Simulation summary

Compound & Symmetry & Theory & Result \\
\hline
monoclinic In2Hf3S6 & No. 12 & r2SCAN & electric field gradient V_zz at In -21.2 ×10²¹ V/m²; quadrupole asymmetry parameter for indium 0.20; magnitude of the In quadrupole coupling constant 396 MHz; highest nuclear quadrupole resonance frequency of indium 65.7 MHz \\
tetragonal FrEuBi & No. 129 & r2SCAN+rVV10 & electric field gradient V_zz at Fr 0.66 ×10²¹ V/m²; quadrupole asymmetry parameter for francium 0.84; electric field gradient V_zz at Eu 6.27 ×10²¹ V/m²; quadrupole asymmetry parameter for europium 0.08; magnitude of the Eu quadrupole coupling constant 137 MHz; highest nuclear quadrupole resonance frequency of europium 41.0 MHz \\
orthorhombic TiPdSi & No. 62 & r2SCAN & electric field gradient V_zz at Ti -1.51 ×10²¹ V/m²; quadrupole asymmetry parameter for titanium 0.22; magnitude of the Ti quadrupole coupling constant 9.00 MHz; highest nuclear quadrupole resonance frequency of titanium 1.92 MHz; electric field gradient V_zz at Si 1.00 ×10²¹ V/m²; quadrupole asymmetry parameter for silicon 0.86 \\
tetragonal Cu2WSe4 & No. 111 & r2SCAN+rVV10 & electric field gradient V_zz at Cu 1.70 ×10²¹ V/m²; quadrupole asymmetry parameter for copper 0.82; magnitude of the Cu quadrupole coupling constant 9.07 MHz; highest nuclear quadrupole resonance frequency of copper 5.02 MHz; electric field gradient V_zz at W 3.60 ×10²¹ V/m²; quadrupole asymmetry parameter for tungsten 0.00 \\
Th6CCl15 & Im-3m & r2SCAN+rVV10 & electric field gradient V_zz at Th -9.88 ×10²¹ V/m²; quadrupole asymmetry parameter for thorium 0.00; magnitude of the Th quadrupole coupling constant 743 MHz; highest nuclear quadrupole resonance frequency of thorium 223 MHz; electric field gradient V_zz at C 0.00 ×10²¹ V/m² \\
tetragonal Ta6MnRu & No. 139 & r2SCAN & electric field gradient V_zz at Mn -4.14 ×10²¹ V/m²; quadrupole asymmetry parameter for manganese 0.00; magnitude of the Mn quadrupole coupling constant 33.0 MHz; highest nuclear quadrupole resonance frequency of manganese 9.91 MHz; electric field gradient V_zz at Ru -4.01 ×10²¹ V/m²; quadrupole asymmetry parameter for ruthenium 0.00 \\
BaCoNb2O8 & P-1 & r2SCAN+U & electric field gradient V_zz at Ba -19.9 ×10²¹ V/m²; quadrupole asymmetry parameter for barium 0.30; magnitude of the Ba quadrupole coupling constant 113 MHz; highest nuclear quadrupole resonance frequency of barium 57.6 MHz; electric field gradient V_zz at Co -13.4 ×10²¹ V/m²; quadrupole asymmetry parameter for cobalt 0.72 \\
tetragonal LaCmO2Br2 & No. 99 & r2SCAN+rVV10 & electric field gradient V_zz at La 8.29 ×10²¹ V/m²; quadrupole asymmetry parameter for lanthanum 0.00; magnitude of the La quadrupole coupling constant 41.3 MHz; highest nuclear quadrupole resonance frequency of lanthanum 8.85 MHz; electric field gradient V_zz at O -1.08 ×10²¹ V/m²; quadrupole asymmetry parameter for oxygen 0.85 \\
hexagonal Hf3Ti & No. 194 & r2SCAN & electric field gradient V_zz at Hf 9.39 ×10²¹ V/m²; quadrupole asymmetry parameter for hafnium 0.00; magnitude of the Hf quadrupole coupling constant 765 MHz; highest nuclear quadrupole resonance frequency of hafnium 164 MHz; electric field gradient V_zz at Ti 1.84 ×10²¹ V/m²; quadrupole asymmetry parameter for titanium 0.00 \\
NaPdAlF6 & P-31c & r2SCAN & electric field gradient V_zz at Na 0.164 ×10²¹ V/m²; quadrupole asymmetry parameter for sodium 0.00; magnitude of the Na quadrupole coupling constant 0.413 MHz; highest nuclear quadrupole resonance frequency of sodium 0.206 MHz; electric field gradient V_zz at Al 0.30 ×10²¹ V/m²; quadrupole asymmetry parameter for aluminum 0.00 \\
tetragonal Nb2CrFe & No. 123 & r2SCAN & electric field gradient V_zz at Nb -0.49 ×10²¹ V/m²; quadrupole asymmetry parameter for niobium 0.28; magnitude of the Nb quadrupole coupling constant 3.78 MHz; highest nuclear quadrupole resonance frequency of niobium 0.626 MHz; electric field gradient V_zz at Cr -1.97 ×10²¹ V/m²; quadrupole asymmetry parameter for chromium 0.00 \\
Yb4Os7Ge6 & Im-3m & r2SCAN & electric field gradient V_zz at Ge -0.78 ×10²¹ V/m²; magnitude of the Ge quadrupole coupling constant 3.71 MHz; highest nuclear quadrupole resonance frequency of germanium 0.617 MHz \\
orthorhombic CsGdZnSe3 & No. 63 & r2SCAN+rVV10 & electric field gradient V_zz at Cs 5.11 ×10²¹ V/m²; quadrupole asymmetry parameter for cesium 0.51; magnitude of the Cs quadrupole coupling constant 0.424 MHz; highest nuclear quadrupole resonance frequency of cesium 0.088 MHz; electric field gradient V_zz at Gd 5.75 ×10²¹ V/m²; quadrupole asymmetry parameter for gadolinium 0.27 \\
rhombohedral K3Y3RhO8 & No. 166 & r2SCAN & electric field gradient V_zz at Rh -19.8 ×10²¹ V/m²; quadrupole asymmetry parameter for rhodium 0.06 \\
trigonal Cr2TaO6 & No. 162 & r2SCAN+U & electric field gradient V_zz at Cr 1.61 ×10²¹ V/m²; quadrupole asymmetry parameter for chromium 0.00; magnitude of the Cr quadrupole coupling constant 5.85 MHz; highest nuclear quadrupole resonance frequency of chromium 2.93 MHz; electric field gradient V_zz at Ta -5.91 ×10²¹ V/m²; quadrupole asymmetry parameter for tantalum 0.00 \\
rhombohedral Pb4AlSb3O13 & No. 160 & r2SCAN & electric field gradient V_zz at Al -0.125 ×10²¹ V/m²; quadrupole asymmetry parameter for aluminum 0.00; magnitude of the Al quadrupole coupling constant 0.444 MHz; highest nuclear quadrupole resonance frequency of aluminum 0.133 MHz; electric field gradient V_zz at Sb -13.6 ×10²¹ V/m²; quadrupole asymmetry parameter for antimony 0.04 \\
orthorhombic Ni4PdPt & No. 47 & r2SCAN & electric field gradient V_zz at Pd -1.91 ×10²¹ V/m²; magnitude of the Pd quadrupole coupling constant 30.4 MHz; highest nuclear quadrupole resonance frequency of palladium 8.94 MHz \\
Au3Sb2Te2 & P-1 & r2SCAN+rVV10 & electric field gradient V_zz at Sb 14.3 ×10²¹ V/m²; quadrupole asymmetry parameter for antimony 0.66; magnitude of the Sb quadrupole coupling constant 187 MHz; highest nuclear quadrupole resonance frequency of antimony 52.4 MHz; electric field gradient V_zz at Te 30.6 ×10²¹ V/m²; quadrupole asymmetry parameter for tellurium 0.07 \\
hexagonal SrNi2Si & No. 194 & r2SCAN & electric field gradient V_zz at Sr -10.5 ×10²¹ V/m²; quadrupole asymmetry parameter for strontium 0.00; magnitude of the Sr quadrupole coupling constant 77.2 MHz; highest nuclear quadrupole resonance frequency of strontium 12.9 MHz; electric field gradient V_zz at Ni 4.52 ×10²¹ V/m²; quadrupole asymmetry parameter for nickel 0.00 \\
orthorhombic CsFeF3 & No. 65 & r2SCAN+U & electric field gradient V_zz at Cs -1.97 ×10²¹ V/m²; quadrupole asymmetry parameter for cesium 0.03; magnitude of the Cs quadrupole coupling constant 0.164 MHz; highest nuclear quadrupole resonance frequency of cesium 0.035 MHz; electric field gradient V_zz at Fe 21.1 ×10²¹ V/m²; quadrupole asymmetry parameter for iron 0.06 \\
hexagonal Hf3PtCu2Zn3 & No. 189 & r2SCAN & electric field gradient V_zz at Hf -5.58 ×10²¹ V/m²; magnitude of the Hf quadrupole coupling constant 455 MHz; highest nuclear quadrupole resonance frequency of hafnium 96.1 MHz; electric field gradient V_zz at Cu 3.22 ×10²¹ V/m²; quadrupole asymmetry parameter for copper 0.00 \\
monoclinic La6Sb3P2Se & No. 12 & r2SCAN+rVV10 & electric field gradient V_zz at P -0.41 ×10²¹ V/m²; quadrupole asymmetry parameter for phosphorus 0.05; electric field gradient V_zz at Se -1.91 ×10²¹ V/m²; quadrupole asymmetry parameter for selenium 0.21 \\
monoclinic Rb2AgSbS4 & No. 14 & r2SCAN+rVV10 & electric field gradient V_zz at Ag 5.67 ×10²¹ V/m²; quadrupole asymmetry parameter for silver 0.23; electric field gradient V_zz at Sb 3.28 ×10²¹ V/m²; quadrupole asymmetry parameter for antimony 0.70; magnitude of the Sb quadrupole coupling constant 43.1 MHz; highest nuclear quadrupole resonance frequency of antimony 12.0 MHz \\
orthorhombic Sr2CuIn & No. 38 & r2SCAN & electric field gradient V_zz at Cu -3.65 ×10²¹ V/m²; quadrupole asymmetry parameter for copper 0.16; magnitude of the Cu quadrupole coupling constant 19.4 MHz; highest nuclear quadrupole resonance frequency of copper 9.76 MHz; electric field gradient V_zz at In 2.82 ×10²¹ V/m²; quadrupole asymmetry parameter for indium 0.11 \\
rhombohedral NaAcSe2 & No. 166 & r2SCAN+rVV10 & electric field gradient V_zz at Se -0.46 ×10²¹ V/m²; quadrupole asymmetry parameter for selenium 0.00 \\
monoclinic CoAuTe4 & No. 10 & r2SCAN+rVV10 & electric field gradient V_zz at Co 2.13 ×10²¹ V/m²; quadrupole asymmetry parameter for cobalt 0.68; magnitude of the Co quadrupole coupling constant 21.6 MHz; highest nuclear quadrupole resonance frequency of cobalt 4.41 MHz \\
triclinic C15H19AgBrN3O & No. 2 & r2SCAN+rVV10 & electric field gradient V_zz at Ag -23.2 ×10²¹ V/m²; quadrupole asymmetry parameter for silver 0.50; electric field gradient V_zz at O -17.5 ×10²¹ V/m²; quadrupole asymmetry parameter for oxygen 0.30; magnitude of the O quadrupole coupling constant 10.9 MHz; highest nuclear quadrupole resonance frequency of oxygen 3.20 MHz \\
LaNi2 & C2/m & r2SCAN & electric field gradient V_zz at La 10.3 ×10²¹ V/m²; quadrupole asymmetry parameter for lanthanum 0.76; magnitude of the La quadrupole coupling constant 51.4 MHz; highest nuclear quadrupole resonance frequency of lanthanum 10.3 MHz \\
tetragonal Ta4FePt & No. 124 & r2SCAN & electric field gradient V_zz at Ta 7.52 ×10²¹ V/m²; quadrupole asymmetry parameter for tantalum 0.79; magnitude of the Ta quadrupole coupling constant 576 MHz; electric field gradient V_zz at Fe 1.14 ×10²¹ V/m²; quadrupole asymmetry parameter for iron 0.00 \\
rhombohedral Y8PtSe3S4 & No. 166 & r2SCAN & electric field gradient V_zz at Se -3.89 ×10²¹ V/m²; quadrupole asymmetry parameter for selenium 0.75 \\
orthorhombic EuCd2 & No. 74 & r2SCAN & electric field gradient V_zz at Eu 2.18 ×10²¹ V/m²; quadrupole asymmetry parameter for europium 0.30; magnitude of the Eu quadrupole coupling constant 47.7 MHz; highest nuclear quadrupole resonance frequency of europium 14.1 MHz; electric field gradient V_zz at Cd 8.22 ×10²¹ V/m²; quadrupole asymmetry parameter for cadmium 0.31 \\
tetragonal Pr2ReO5 & No. 87 & r2SCAN & electric field gradient V_zz at Re 54.1 ×10²¹ V/m²; quadrupole asymmetry parameter for rhenium 0.00; magnitude of the Re quadrupole coupling constant 2538 MHz; highest nuclear quadrupole resonance frequency of rhenium 762 MHz \\